Simulation summary

Au1 K1 Np1 Te3 (Cmcm, no. 63) was studied in r²SCAN+rVV10, where its largest sphere-integrated spin magnetisation equals 3.36 Bohr magnetons.
a Si (110) (Fd-3m)/Sc2O3 (110) (Ia-3) junction was studied in r²SCAN+rVV10, where its work of separation equals 1.19 J m-2, its smallest cross-interface atomic separation equals 1.70 Å and its interface dipole equals 2.73 eV.
The (110) surface of Fe2Co5Sn (Pbam) was studied in DFT-r2SCAN (remark: perhaps lowered by a distortion), where its γ_surf equals 1.80 J m-2.
Cs4ThMo4O16 (P2/c) was studied in DFT-r2SCAN, where its effective hole mass along the crystallographic c axis equals 11 mₑ and its mh* (∥ b) equals 14 mₑ.
Within DFT-r2SCAN, MgGa8Al2 (P-1) is found to have an interband ε2 at 0.5 eV of 326, an interband ε2 at 0.75 eV of 186, an interband ε2 at 1 eV of 111, an interband ε2 at 1.25 eV of 67, an interband ε2 at 1.5 eV of 41 and an interband ε2 at 2 eV of 23.
Within r²SCAN+rVV10, the Ca2N/single-layer h-BN junction is found to have an energy per unit area to separate the interface into unrelaxed slabs of 0.146 J m-2, an interfacial spacing of 4.42 Å, a contact work function of 3.556 eV and a vacuum level (VL) shift due to the added sheet of -0.569 eV.
Mg1 O4 V2 (C2/c, no. 15) was studied in r²SCAN+U, where its calculated smallest direct band-gap energy Eg,dir equals 1.23 eV.
Within DFT-HSE06, Cl8 Cs3 Fe2 (C2/m, no. 12) is found to have a calculated spin-resolved band gap (one channel) of 6.26 eV.
Within DFT-PBEsol, Ta2W3Ru4 (P-3m1) is found to have a lowest zone-center optical phonon frequency (negative if imaginary) of 55.84 cm⁻¹.
Li2MgGeBr6 (R3) was studied in r²SCAN+rVV10, where its occupation n_4s per Ge atom equals 2.0, its DOS-weighted average of E − E_VBM over occupied Ge 4s states equals -5.90 eV, its occupation n_4p per Ge atom equals 1.6, its occupation n_4p per Br atom equals 5.6 and its DOS-weighted average of E − E_VBM over occupied Br 4p states equals -2.04 eV.
Within DFT-r2SCAN, W2Ni3Si (P63/mmc) is found to have a site-averaged Ni spin moment (incl. induced contributions) of 0.51 Bohr magnetons.
Ba_{Y} (site 2 of 2) in Ca1 O6 Y2 Zr1 (R3, no. 146) (1-in-8 replacement) was studied in DFT-PBEsol, where its substitution energy equals 4.70 eV.